Calculated properties

Crystal; Symmetry; System; Functional; Remark; Result
monoclinic K3Ce2ScS6; C2/m; -; r2SCAN+rVV10; -; saturation magnetization 0.074 T
perovskite sodium magnesium fluoride; Pnma; holes; r2SCAN+SOC; The holes are so heavy that they may hop rather than move in bands, which the calculation assumes; "Seebeck coefficient S at T = 300 K and doping concentration 1e+18 cm⁻³ 877 μV/K; Seebeck coefficient S at T = 300 K and doping concentration 1e+19 cm⁻³ 678 μV/K; Seebeck coefficient S at T = 300 K and doping concentration 1e+20 cm⁻³ 480 μV/K; Seebeck coefficient S at T = 300 K and doping concentration 1e+21 cm⁻³ 283 μV/K"
trigonal PbGaIO6; P312; -; r2SCAN meta-GGA; -; "nearest-neighbour I–O distance 1.89 Å; nearest-neighbour Ga–O distance 1.98 Å; nearest-neighbour Pb–O distance 2.55 Å"
Eu on BAs(001); -; -; r2SCAN with HSE06 band edges; "this method failed a lab check: a barrier's change between two contacts on one III–V crystal; this method failed a lab check: a barrier's change between two nitrides or other such compounds on Si or Ge"; "n-type barrier height 1.12 eV; p-type barrier height 0.638 eV"
BaCa(CO3)2; P321; Ho on Ca's site; r2SCAN with HSE06 band edges; 4f levels left out; "(1-/1+) thermodynamic transition level above the valence band edge 4.09 eV; (1-/1+) thermodynamic transition level below the conduction band edge 2.00 eV"
trigonal CuRhF6; P-31c; -; HSE06 hybrid DFT; -; net magnetization 0.25 μB/atom
orthorhombic ZrAgGaAl; Pmmm; -; r2SCAN meta-GGA; -; "color coordinate L* 75; redness (a*) -2; b* coordinate in CIELAB colour space -3; C* value in CIELAB color space 3"
Ho2O2(SO4); C2/c; -; r2SCAN meta-GGA; -; "Bader volume averaged over Ho sites 13.0 Å3; Bader volume averaged over S sites 3.2 Å3; Bader volume averaged over O sites 12.4 Å3"
rhombohedral Ca2Mn2Ni15; R-3m; -; r2SCAN meta-GGA; -; "Ca-3d N(E_F) per eV per Ca atom 0.17; Mn-3d N(E_F) per eV per Mn atom 0.27; Ni-3d N(E_F) per eV per Ni atom 1.00"
Sc2MgCo; P4/mmm; -; r2SCAN meta-GGA; -; "magnetic moment on the scandium atom -0.13 μB; magnetic moment on the magnesium atom 0.07 μB; magnetic moment on the cobalt atom 1.45 μB"
F-43m GaAs(110) on a P63/mmc MoS2(0001) substrate; -; -; r2SCAN+rVV10; -; "work per unit area to separate the interface into two free surfaces 0.262 J/m2; minimum distance across the interface d_min 3.41 Å; interface dipole Δ -0.125 eV"
orthorhombic LiSi2N3; Cmc21; Si-on-N antisite defect, Wyck. 4a, frac. coords. 0 0.23 0.57, most defect-favoring growth limit; r2SCAN with HSE06 band edges; further charges may be stable; "energy of formation for net charge +2 with the electron chemical potential at the VBM 0.74 eV; energy of formation for net charge +1 with the electron chemical potential at the VBM 2.74 eV; energy of formation for net charge 0 with the electron chemical potential at the VBM 4.81 eV; energy of formation for net charge -1 with the electron chemical potential at the VBM 8.32 eV"
monoclinic RbTl2InCl4; P2/m; -; r2SCAN+rVV10; -; "principal component of the electric field gradient at the rubidium site -0.33 ×10²¹ V/m²; rubidium electric field gradient (EFG) asymmetry parameter 0.80; absolute value of the nuclear quadrupole coupling constant of rubidium 1.05 MHz; maximum rubidium nuclear quadrupole resonance (NQR) frequency 0.580 MHz; principal component of the electric field gradient at the indium site -0.24 ×10²¹ V/m²; indium electric field gradient (EFG) asymmetry parameter 0.51"
monoclinic AlGaV2O8; C2/m; -; r2SCAN+D3(BJ)-ATM; -; "directional harmonic mean hole mass ⟨1/m_h*⟩⁻¹ 1.832 m₀; highest Γ-point phonon frequency of the simulation cell 980.2 cm⁻¹; energy of mixing ΔE_mix (reference states: GaVO4 and AlVO4, both in space group Cmcm) -0.499 meV/atom"
monoclinic Ag2TeSe; Cm; -; r2SCAN+SOC; The undoped crystal's own electrons and holes change the coefficient by 10 μV/K or more up to 10²¹ per cm³ at 300 K, up to 10²¹ at 600 K and up to 10²¹ at 900 K, and the second set's often at heavier doping and lower temperature too. Those values, of which some even have their sign reversed, hang on the overlap, and on giving electrons and holes the same relaxation time. r2SCAN can close a real gap. HSE06 gives these bands no gap; "undoped σ/τ along the least conducting axis at 300 K 44 ×10¹⁸ per Ω m s; undoped σ/τ along the least conducting axis at 600 K 45 ×10¹⁸ per Ω m s; undoped σ/τ along the least conducting axis at 900 K 46 ×10¹⁸ per Ω m s"
Pt3Zn; I4/mmm; -; r2SCAN meta-GGA; -; "density of states at the Fermi energy including spin-orbit interaction 0.69 per eV per atom; cohesive energy including spin-orbit coupling 4.57 eV atom⁻¹"